DFT results

Calculations on monoclinic Be1 Te2 Zn1 in Cm with r2SCAN and r2SCAN+rVV10 yield a highest polar longitudinal frequency of 476 cm-1.
With r2SCAN+U and HSE06, we obtain for rhombohedral Ba1 Mn1 O8 Se2 in R-3 a highest polar longitudinal frequency of 911 cm-1.
With r2SCAN, we obtain for CaCuScSe3 in P21/m a highest polar longitudinal frequency of 289 cm-1.
With r2SCAN, we obtain for defect zinc-blende Si₃P₄ a highest polar longitudinal frequency of 532 cm-1.
Calculations on hexagonal Ba3 O9 Pt2 Zr1 in P6₃/mmc with r2SCAN yield a highest polar longitudinal frequency of 763 cm-1.
With r2SCAN+U and HSE06, we obtain for orthorhombic F6 Fe1 Zr1 in Immm (remark: has imaginary modes) a highest polar longitudinal frequency of 650 cm-1.
With r2SCAN and r2SCAN+rVV10, we obtain for rhombohedral Bi2 S2 Te1 in R-3m a highest polar longitudinal frequency of 246 cm-1.
With r2SCAN, we obtain for orthorhombic Li2 O2 Pd1 in Immm a highest polar longitudinal frequency of 675 cm-1.
Calculations on hexagonal Cs1 O2 Sm1 in P6₃/mmc with r2SCAN yield a highest polar longitudinal frequency of 462 cm-1.
Calculations on MgV2O2F8 in C2/m with r2SCAN and r2SCAN+rVV10 yield a highest polar longitudinal frequency of 1144 cm-1.
Calculations on BiCdSe2I in C2/m with r2SCAN and r2SCAN+rVV10 yield a highest polar longitudinal frequency of 198 cm-1.
With r2SCAN, we obtain for trigonal lithium tetrafluoroborate (LiBF₄) in P3₁21 a highest polar longitudinal frequency of 1162 cm-1.
With r2SCAN, we obtain for rhombohedral Ba1 Mg2 O8 V2 in R-3 a highest polar longitudinal frequency of 966 cm-1.
Calculations on orthorhombic Cu1 La1 O3 in Ama2 with r2SCAN yield a highest polar longitudinal frequency of 678 cm-1.
With r2SCAN and r2SCAN+rVV10, we obtain for monoclinic Pt1 S4 Sn1 in P2/m a highest polar longitudinal frequency of 346 cm-1.
With r2SCAN and r2SCAN+rVV10, we obtain for trigonal Cd2 Sb2 Sr1 in P-3m1 a highest polar longitudinal frequency of 164 cm-1.